Simulation summary

WMoS₂Te₂ (space group P3m1) was studied in PBE+D3(BJ), where its unit cell volume (12 atoms) equals 245.5 Å³.

Pb₂ZrTiO₆ (space group P4/mmm) was studied in PBEsol, where its unit-cell volume equals 131.0 Å³ and its number of atoms in the cell equals 10.

Li₆BeO₄ (space group P4̄m2) was studied in r2SCAN, where its unit cell volume equals 84.04 Å³ and its number of formula units Z equals 1.

Within LDA, Zr₅MoSi₄ (space group P4/m) is found to have a unit cell volume (10 atoms) of 171.9 Å³.

Within r2SCAN, BaZn₄Ga₂ (space group Cmmm) is found to have a volume of the conventional unit cell of 275.2 Å³ and a number of formula units Z of 2.

Within PET-OMat-S (machine-learned potential), Ir₃Cu₂ (space group R3̄m) is found to have a cell volume (hexagonal axes, Z = 3) of 205.2 Å³.

Within r²SCAN+D3(BJ)-ATM, C2MgN2Se2 (space group P21/c) is found to have a conventional cell volume of 274.0 Å³ and a number of atoms in the cell of 14.

La₂AgCu (space group P4/mmm) was studied in LDA, where its volume of the unit cell (Z = 1) equals 96.92 Å³ and its volume per atom equals 24.23 Å³.

Within rVV10, molysite (FeCl₃) (space group R3̄) is found to have a cell volume (hexagonal axes) of 548.4 Å³ and a number of formula units Z of 6.

Ge₅S₄Se₆ (space group P3̄m1) was studied in rev-vdW-DF2, where its cell volume equals 325.0 Å³ and its number of formula units Z equals 1.

MoTeO₄ (space group Cmmm) was studied in PET-OMat-S (machine-learned potential), where its cell volume V (12 atoms) equals 159.2 Å³.

Within r²SCAN+rVV10, Fr₃PtH₅ (space group P4/mbm) is found to have a volume of the conventional unit cell of 419.0 Å³ and a number of formula units Z of 2.

AuCu2Ag (space group P4/mmm) was studied in EAM (force field), where its cell volume (4 atoms) equals 58.35 Å³ and its volume per atom equals 14.59 Å³.

BeTe (space group P4₂/mnm) was studied in PBEsol, where its unit-cell volume equals 185.9 Å³, its number of formula units Z equals 4 and its volume per atom equals 23.23 Å³.

Ta2Nb5 (space group I4/mmm) was studied in r2SCAN, where its unit cell volume equals 252.5 Å³ and its number of formula units Z equals 2.

Ni₂VTe₂ (space group P4mm) was studied in r2SCAN, where its unit-cell volume (Z = 1) equals 94.30 Å³.

Within PBE, Ba3(BO3)P (space group P63/mmc) is found to have a unit cell volume of 362.9 Å³ and a number of formula units Z of 2.

Ca₃PBr₃ (space group Pm3̄m) was studied in LAK, where its cell volume (7 atoms) equals 204.8 Å³.

SnPb₃SeTe₃ (space group R3m) was studied in PET-OMAD-S (machine-learned potential), where its cell volume (hexagonal axes, Z = 3) equals 757.2 Å³ and its volume per atom equals 31.55 Å³.

Within r2SCAN, La₃ScO₆ (space group R3̄) is found to have a volume of the unit cell (hexagonal axes, Z = 6) of 991.2 Å³ and a volume per atom of 16.52 Å³.

Within PBEsol, Ti₃Co₄Al₅ (space group Pm) is found to have a volume of the conventional unit cell (12 atoms) of 158.5 Å³.

Within r2SCAN, LiMg₃Rh₂ (space group Fd3̄m) is found to have a conventional cell volume (Z = 16) of 1559 Å³.

Y10Sn3Te3 (space group P-62m) was studied in r2SCAN, where its unit cell volume (16 atoms) equals 446.9 Å³.

Zr₄Te₅S₃ (space group Cm) was studied in rVV10, where its volume of the conventional unit cell equals 694.0 Å³ and its number of formula units Z equals 2.

LaAgSe2 (space group P-421m) was studied in r²SCAN+rVV10, where its unit cell volume equals 220.0 Å³, its number of atoms in the cell equals 8 and its volume per atom equals 27.50 Å³.

LaCu₂Al₁₀ (space group Fmmm) was studied in r2SCAN, where its volume of the conventional unit cell equals 871.0 Å³ and its number of formula units Z equals 4.

Within r2SCAN, Mg3Ni2Cu3Sb3 (space group P3m1) is found to have a conventional cell volume (11 atoms) of 192.9 Å³.

OsRuFe2P8 (space group C2/m) was studied in PBEsol, where its unit cell volume equals 321.9 Å³ and its number of atoms in the cell equals 24.

Within PBE, PrSi₂ (space group I4₁/amd) is found to have a volume of the conventional unit cell (Z = 4) of 253.9 Å³.

Co2CuGe2 (space group Pmma) was studied in r2SCAN, where its unit cell volume (Z = 2) equals 125.7 Å³.

IrCoAgAl (space group F4̄3m) was studied in PET-OMat-S (machine-learned potential), where its volume of the conventional unit cell (16 atoms) equals 227.9 Å³ and its volume per atom equals 14.24 Å³.

LaIn₄AgS₈ (space group R3m) was studied in PET-OMat-S (machine-learned potential), where its cell volume (hexagonal axes) equals 1049 Å³ and its number of formula units Z equals 3.